First-principles data

Q: What does DD-r2SCANH with spin-orbit coupling give for SrCaO2 (P4/mmm)?
A: The excess of the least direct gap over the band gap by DD-r2SCANH is 0.00 eV.

Task: estimate the DD-r2SCANH result for calcium metavanadate (C2/m).
Answer: excess of the least direct gap over the band gap by DD-r2SCANH 0.10 eV

Q: What does DD-r2SCANH with spin-orbit coupling give for BeHgS2 (I-42d)?
A: The excess of the least direct gap over the band gap by DD-r2SCANH is 0.00 eV.

Q: What does DD-r2SCANH give for B6Be4O12S (R3c)?
A: The excess of the least direct gap over the band gap by DD-r2SCANH is 0.00 eV.

Task: estimate the DD-r2SCANH result for Sc2Ti2O7 (Fd-3m).
Answer: excess of the least direct gap over the band gap by DD-r2SCANH 0.02 eV